Calculated properties

When Ni<sub>2</sub>Dy<sub>5</sub>Sb [I4/mcm] is calculated with DFT-r2SCAN, the shortest Ni–Ni bond length is 2.82 Å, the shortest Dy–Ni distance is 2.83 Å and the shortest Dy–Sb distance is 3.25 Å.
When the 119Sn Mössbauer spectrum of Sn<sub>3</sub>MnS<sub>6</sub> [P2<sub>1</sub>/m] is calculated with DFT-r2SCAN, the mean isomer shift δ with respect to CaSnO<sub>3</sub> or SnO<sub>2</sub> is 2.08 mm/s.
We ran DFT-HSE06 on CaRbSbCl<sub>6</sub> [P312] and found that its calculated min. direct gap is 4.451 eV.
When GaNi<sub>2</sub>Pt [I-4m2] is calculated with MACE-MPA-0 (machine-learned potential), the C44 is 83.56 GPa, the Poisson's ratio (Voigt–Reuss–Hill average) is 0.355, the polycrystalline P-wave velocity is 4.669 km s⁻¹, the polycrystalline shear wave velocity is 2.213 km s⁻¹ and the Θ<sub>D</sub> (elastic) is 316.9 K.
When calcium chromate(V) [C2] is calculated with r²SCAN+U, the Curie temperature (Tc) is 28 K, the molecular-field ordering temperature is 47 K, the Curie–Weiss temperature is 47 K, the magnon bandwidth is 42 meV, the spin-wave stiffness constant D is 63 meV Å² and the A<sub>ex</sub> is 0.31 pJ/m.
We ran DFT-r2SCAN on rhodium diarsenide [Pnnm] and found that its stiffness coefficient c<sub>11</sub> is 254 GPa, its stiffness coefficient c<sub>12</sub> is 84.3 GPa, its stiffness coefficient c<sub>13</sub> is 134 GPa, its stiffness coefficient c<sub>22</sub> is 336 GPa, its stiffness coefficient c<sub>23</sub> is 71.5 GPa and its stiffness coefficient c<sub>33</sub> is 167 GPa.
When Ge(111) covered by RhBi is calculated with r²SCAN with HSE06 band edges (remark: this method failed its lab check), the Φ<sub>Bn</sub> is 0.53 eV and the Φ<sub>Bp</sub> is 0.12 eV.
When CoNaKCl<sub>4</sub> [P2<sub>1</sub>/m] is calculated with r²SCAN+U+rVV10 shifted to the HSE06 gap, the static refractive index n(0) is 1.64, the ion-clamped dielectric constant is 2.68, the n(589 nm) is 1.66, the long-wavelength birefringence is 0.018, the optical birefringence at 589 nm is 0.019 and the Abbe coefficient is 41.